First-principles data

We ran DFT-PBEsol on KAlSbH [R3m] (remark: doubtful) and found that its hole effective mass (harmonic mean over directions) is 0.267 m_e.

We ran r²SCAN shifted to the HSE06 gap on Zr2ON2 [C2/m, monoclinic] and found that its energy at which direct absorption first reaches 1 per micrometre is 3.04 eV, its computed onset–gap separation (E_onset − E_gap) is 0.22 eV, its energy at which direct absorption first reaches 10 per micrometre is 3.37 eV, its α at 589 nm (direct transitions only) is 0.00 per μm and its photovoltaic efficiency limit of a 0.5 μm film from direct optical transitions is 3.7 %.

We ran r²SCAN+rVV10 on SiBiP [Pc, monoclinic] and found that its ωp is 5.09 eV, its Fermi velocity vF (rms) is 13.7 ×10⁵ m/s, its product of electrical resistivity ρ and carrier mean free path λ is 26.0 ×10⁻¹⁶ Ω m², its smallest principal plasma frequency is 0.36 eV, its largest intraband plasma frequency is 6.44 eV and its resistivity–mean free path product along the best axis is 16.2 ×10⁻¹⁶ Ω m².

When the (111) surface plane of LaYAl2O6 [Pmn2_1, orthorhombic] is calculated with DFT-r2SCAN, the surface formation energy is 1.67 J/m².

When HfTi2Ni3PdAs4 [Pm, monoclinic] is calculated with DFT-r2SCAN, the dNN(Ni–As) is 2.34 Å, the dNN(Pd–As) is 2.43 Å, the dNN(Ti–As) is 2.49 Å and the dNN(Hf–As) is 2.70 Å.

When HgSb2Se2Cl2 [C2/m, monoclinic] is calculated with r²SCAN+rVV10, the hole effective mass at 16° from the normal to the ab plane is 0.20 m_e, the m*h,b is 0.62 m_e and the effective hole mass along a direction 16° from the a axis is 0.89 m_e.

We ran DFT-HSE06 on the point defect Cl_O in Ca2Pt3O8 [R-3m, rhombohedral] (direct coordinates 0 0 0.1, Wyckoff symbol 6c) and found that its donor level (+1/0) above Ev is 1.12 eV and its donor level (+1/0) below Ec is 1.79 eV.

We ran DFT-r2SCAN on Sc2Fe2Zn [Immm, orthorhombic] and found that its electronic DOS in a window of about ±0.2 eV centered on the Fermi energy is 0.827 states/eV per atom, its spin polarization near the Fermi level is -36.03 % and its highest spin moment of any atom is 2.147 μB.

When Mg2SnVO6 [P1, triclinic] (for T = 600 K) is calculated with r²SCAN+U, the 100 × F_cubic/F_harmonic at classical thermal displacements is 22, the percentage share of four-phonon interactions in the scattering of heat-conducting phonons is 6 and the coherences' conductivity κC as a percentage of total lattice thermal conductivity is 15.

We ran DFT-r2SCAN on MgCd2O3 [Cmc2_1, orthorhombic] (for T = 300 K) and found that its frequency at 50% cumulative lattice thermal conductivity is 45 cm-1 and its frequency at 90% cumulative lattice thermal conductivity is 99 cm-1.

When BaZnSi3O8 [P-1, triclinic] is calculated with DFT-r2SCAN, the lattice vibrational free energy at 50 K is 87 meV atom⁻¹, the lattice vibrational free energy at 100 K is 85 meV atom⁻¹, the lattice vibrational free energy at 200 K is 75 meV atom⁻¹, the lattice vibrational free energy at 298 K is 59 meV atom⁻¹, the lattice vibrational free energy at 600 K is -22 meV atom⁻¹ and the lattice vibrational free energy at 1000 K is -181 meV atom⁻¹.

When TlMn3(BO3)4 [C2] is calculated with r²SCAN+U, the E_above_hull is 54 meV atom⁻¹, the density is 5.01 g/cm3 and the formation enthalpy with spin-orbit coupling is -2.173 eV per atom.